DFT results

Formula; Symmetry; Case; Method; Remark; Result; experiment
AlB2-type TaB₂; P6/mmm, no. 191; -; r2SCAN, harmonic; -; "edge wavenumber ratio ν_high/ν_low for the first gap in the r2SCAN lattice vibration spectrum (1 in the absence of a gap) 2.43; r2SCAN-calculated energy of zero-point motion 85.2 meV per atom; entropy of lattice vibrations at 298 K at the r2SCAN level 48.6 J/(mol K); harmonic vibrational heat capacity per unit volume at 298 K calculated with r2SCAN 2.989 MJ/(m³·K)"; standard entropy 44.4 J/(mol K) (298 K)
La₃CeCu₂O₈; P4mm, no. 99; -; r2SCAN+U; -; "energy above hull (E_hull) 22 meV per atom; density of states at the Fermi level 0.26 per eV per atom; unrenormalized Sommerfeld coefficient γ_0 8.4 mJ/(mol K²); D_calc 6.87 g cm⁻³"; -
TaW₂MoP₄; Pmm2, no. 25; -; PBEsol+DMFT; -; electronic heat capacity coefficient 9.424 mJ/(mol K²); -
CsCl-type CoSi; Pm3̄m, no. 221; -; PBEsol+DMFT; -; electronic heat capacity coefficient 6.510 mJ/(mol K²); CoSi (B20, P213): Sommerfeld coefficient 1.1 mJ/(mol K²)
BiInTe₂; R3̄m, no. 166; -; r2SCAN+rVV10; -; "energy above hull (E_hull) 44 meV per atom; cohesive energy of the solid 2.84 eV per atom; density of states at the Fermi level 0.03 per eV per atom; unrenormalized Sommerfeld coefficient γ_0 0.24 mJ/(mol K²); D_calc 7.33 g cm⁻³; formation energy E_f calculated with spin–orbit coupling (SOC) -0.269 eV per atom"; -
MgPd₇Se₂; I4/mmm, no. 139; -; r²SCAN; -; "energy above hull (E_hull) 68 meV per atom; cohesive energy of the solid 3.87 eV per atom; density of states at the Fermi level 0.73 per eV per atom; unrenormalized Sommerfeld coefficient γ_0 17.1 mJ/(mol K²); D_calc 9.29 g cm⁻³"; -
Li2CeAmMo4O16; P-4; -; r2SCAN+U; -; "energy above hull (E_hull) 8 meV per atom; density of states at the Fermi level 0.29 per eV per atom; unrenormalized Sommerfeld coefficient γ_0 16.3 mJ/(mol K²); D_calc 5.52 g cm⁻³"; -
Sc2Ni3Ge5; Cmc21; -; r²SCAN; -; "energy above hull (E_hull) 55 meV per atom; cohesive energy of the solid 4.66 eV per atom; density of states at the Fermi level 0.34 per eV per atom; unrenormalized Sommerfeld coefficient γ_0 8.0 mJ/(mol K²); D_calc 6.91 g cm⁻³"; -
TaMn2B4; Immm; -; r²SCAN; -; "energy above hull (E_hull) 0.0 meV per atom; cohesive energy of the solid 6.20 eV per atom; density of states at the Fermi level 0.24 per eV per atom; unrenormalized Sommerfeld coefficient γ_0 3.99 mJ/(mol K²); D_calc 8.99 g cm⁻³; formation energy E_f calculated with spin–orbit coupling (SOC) -0.597 eV per atom"; -
Pt₂Co₅Al₇; P2/m, no. 10; -; PBEsol+DMFT; -; electronic heat capacity coefficient 63.50 mJ/(mol K²); -
Mn₃Pd₂Au₃; P6̄2m, no. 189; -; r²SCAN; -; "energy above hull (E_hull) 60 meV per atom; cohesive energy of the solid 3.87 eV per atom; density of states at the Fermi level 0.28 per eV per atom; unrenormalized Sommerfeld coefficient γ_0 5.28 mJ/(mol K²); D_calc 12.46 g cm⁻³; formation energy E_f calculated with spin–orbit coupling (SOC) -0.352 eV per atom"; -
TiW₃N₄; Pm3̄m, no. 221; -; r²SCAN; -; "energy above hull (E_hull) 534 meV per atom; cohesive energy of the solid 6.28 eV per atom; density of states at the Fermi level 0.58 per eV per atom; unrenormalized Sommerfeld coefficient γ_0 10.88 mJ/(mol K²); D_calc 13.64 g cm⁻³; formation energy E_f calculated with spin–orbit coupling (SOC) -0.290 eV per atom"; -
La4Bi3; I-43d; -; PBEsol, quasi-harmonic to first order, at constant pressure, with the electrons' part, if any; -; molar heat capacity C_p at 300 K using the PBEsol functional 180.6 J/(mol K); -
CuGaS₂; Pmn2₁, no. 31; -; r²SCAN; -; "isochoric molar heat capacity at 50 K 26.0 J/(mol K); isochoric molar heat capacity at 100 K 52.8 J/(mol K); isochoric molar heat capacity at 200 K 80.4 J/(mol K); isochoric molar heat capacity at 298 K 90.0 J/(mol K); isochoric molar heat capacity at 600 K 97.2 J/(mol K); isochoric molar heat capacity at 1000 K 98.8 J/(mol K)"; CuGaS2 (I-42d): heat capacity 89.2 J/(mol K) (single crystal)
Ca₅Al₆O₁₄; Cmc2₁, no. 36; -; r²SCAN; -; "S_vib(50 K) 20 J/(mol K); S_vib(100 K) 88 J/(mol K); S_vib(200 K) 258 J/(mol K); S_vib(298 K) 412 J/(mol K); S_vib(600 K) 770 J/(mol K); S_vib(1000 K) 1068 J/(mol K)"; -
ordered In₀.₇₅Ga₀.₂₅S; Pm, no. 6; -; PET-OMAD-S (machine-learned potential); -; "α_V/3 (300 K) 4.327 ppm/K; mode-averaged Grüneisen parameter at T = 300 K 0.154; heat capacity at 300 K under constant pressure 46.28 J/(mol K); entropy S at T = 298.15 K 68.56 J/(mol K)"; -
Co₅Al₄; I4/mmm, no. 139; -4.5% biaxial strain in (001), no Poisson relaxation; PBEsol+DMFT; -; electronic heat capacity coefficient 33.462 mJ/(mol K²); -
AlSbO₄; Cmmm, no. 65; -; r²SCAN; -; "isochoric molar heat capacity at 50 K 6.0 J/(mol K); isochoric molar heat capacity at 100 K 27.6 J/(mol K); isochoric molar heat capacity at 200 K 72.6 J/(mol K); isochoric molar heat capacity at 298 K 101.4 J/(mol K); isochoric molar heat capacity at 600 K 133.8 J/(mol K); isochoric molar heat capacity at 1000 K 143.4 J/(mol K)"; -
Mn₃Pt; Pm3̄m, no. 221; -; PBEsol+DMFT; -; electronic heat capacity coefficient 54.04 mJ/(mol K²); -
RhTe₂S₆; C2/m, no. 12; -; r2SCAN+rVV10; -; "energy above hull (E_hull) 91 meV per atom; cohesive energy of the solid 3.38 eV per atom; density of states at the Fermi level 0.16 per eV per atom; unrenormalized Sommerfeld coefficient γ_0 3.42 mJ/(mol K²); D_calc 4.49 g cm⁻³; formation energy E_f calculated with spin–orbit coupling (SOC) -0.115 eV per atom"; -
Co2PS3; P21; -; r²SCAN; -; "energy above hull (E_hull) 36 meV per atom; cohesive energy of the solid 4.12 eV per atom; density of states at the Fermi level 0.22 per eV per atom; unrenormalized Sommerfeld coefficient γ_0 3.12 mJ/(mol K²); D_calc 4.99 g cm⁻³"; -
Fe₅Co₃; Cmmm, no. 65; -; r²SCAN; -; "energy above hull (E_hull) 0.0 meV per atom; cohesive energy of the solid 4.87 eV per atom; density of states at the Fermi level 0.27 per eV per atom; unrenormalized Sommerfeld coefficient γ_0 5.04 mJ/(mol K²); D_calc 8.30 g cm⁻³"; -
Ca2PdSi3; Fmmm; -; r²SCAN; -; "energy above hull (E_hull) 13 meV per atom; cohesive energy of the solid 4.43 eV per atom; density of states at the Fermi level 0.34 per eV per atom; unrenormalized Sommerfeld coefficient γ_0 4.74 mJ/(mol K²); D_calc 3.61 g cm⁻³"; -
D022 NbPd₃; I4/mmm, no. 139; -; r²SCAN; -; "S_vib(50 K) 10.8 J/(mol K); S_vib(100 K) 45.2 J/(mol K); S_vib(200 K) 101.2 J/(mol K); S_vib(298 K) 138.4 J/(mol K); S_vib(600 K) 206.4 J/(mol K); S_vib(1000 K) 257.2 J/(mol K)"; -
Ca₂InGe; Amm2, no. 38; -; r²SCAN; -; "energy above hull (E_hull) 18 meV per atom; cohesive energy of the solid 3.28 eV per atom; density of states at the Fermi level 0.23 per eV per atom; unrenormalized Sommerfeld coefficient γ_0 2.16 mJ/(mol K²); D_calc 3.99 g cm⁻³"; -
Sr₃Au₂Sn₇; P2/m, no. 10; -; r²SCAN; -; "energy above hull (E_hull) 59 meV per atom; cohesive energy of the solid 3.42 eV per atom; density of states at the Fermi level 0.32 per eV per atom; unrenormalized Sommerfeld coefficient γ_0 9.1 mJ/(mol K²); D_calc 7.32 g cm⁻³; formation energy E_f calculated with spin–orbit coupling (SOC) -0.505 eV per atom"; -
A15 Nb₃Rh; -; -; r²SCAN; -; "α_V/3 (300 K) 5.628 ppm/K; mode-averaged Grüneisen parameter at T = 300 K 1.542; heat capacity at 300 K under constant pressure 97.28 J/(mol K); entropy S at T = 298.15 K 132.40 J/(mol K)"; -
LaIr₂Sn₄; Pnma, no. 62; -; r²SCAN; -; "energy above hull (E_hull) 0.0 meV per atom; cohesive energy of the solid 5.06 eV per atom; density of states at the Fermi level 0.25 per eV per atom; unrenormalized Sommerfeld coefficient γ_0 4.20 mJ/(mol K²); D_calc 10.88 g cm⁻³; formation energy E_f calculated with spin–orbit coupling (SOC) -0.592 eV per atom"; -
Ni₂Ga:Cu (1 Cu_Ni per 16 Ni sites); -; -; r²SCAN; it fails the test of stability; "volume change on formation from the elements -15.2 %; heat of formation -0.322 eV/atom; decomposition energy (compound minus competing phases) 0.0047 eV/atom"; -
Ir₃PdSi₄; Pm, no. 6; -; r²SCAN; -; "energy above hull (E_hull) 0.0 meV per atom; cohesive energy of the solid 6.24 eV per atom; density of states at the Fermi level 0.19 per eV per atom; unrenormalized Sommerfeld coefficient γ_0 3.68 mJ/(mol K²); D_calc 11.49 g cm⁻³; formation energy E_f calculated with spin–orbit coupling (SOC) -0.698 eV per atom"; -
Ta2Zn3Ge; P63/mmc; -; r²SCAN; -; "energy above hull (E_hull) 60 meV per atom; cohesive energy of the solid 4.19 eV per atom; density of states at the Fermi level 0.25 per eV per atom; unrenormalized Sommerfeld coefficient γ_0 3.48 mJ/(mol K²); D_calc 11.89 g cm⁻³; formation energy E_f calculated with spin–orbit coupling (SOC) -0.156 eV per atom"; -
Ba2CaO3; P-3m1; -; r²SCAN; -; "isochoric molar heat capacity at 50 K 39.6 J/(mol K); isochoric molar heat capacity at 100 K 86.4 J/(mol K); isochoric molar heat capacity at 200 K 125.4 J/(mol K); isochoric molar heat capacity at 298 K 137.4 J/(mol K); isochoric molar heat capacity at 600 K 146.4 J/(mol K); isochoric molar heat capacity at 1000 K 148.2 J/(mol K)"; -